Simulation summary

DFT-r2SCAN predicts that La<sub>5</sub>Al [C2/m, No. 12] has a total spin moment of 0.00 μB per formula unit.

r²SCAN+rVV10 gives BNH [Cm] a total magnetic moment of 0.00 μB/formula unit.

DFT-r2SCAN predicts that beta-PrZnPO [R-3m, No. 166] (remark: 4f moments left out) has a total magnetic moment of 0.00 μB per formula unit.

DFT-r2SCAN gives B19 TiAu martensite a magnetic moment of 0.00 μB/formula unit.

DFT-r2SCAN gives MgCdZn<sub>2</sub>S<sub>4</sub> [I-4, No. 82] a total spin moment of 0.00 μB per formula unit.

MS2 predicts that triniobium octabromide [R-3m, No. 166] (remark: in its own antiferromagnetic order) has a total spin moment per formula unit of 0.00 μB.

DFT-r2SCAN predicts that CaPrMg<sub>4</sub> [P4/nmm, No. 129] (remark: 4f moments left out) has a net moment of 0.00 μB/formula unit.

DFT-r2SCAN predicts that Ti<sub>4</sub>Nb<sub>3</sub>Al [P4/mmm, No. 123] has a net magnetic moment of 0.00 μB/formula unit.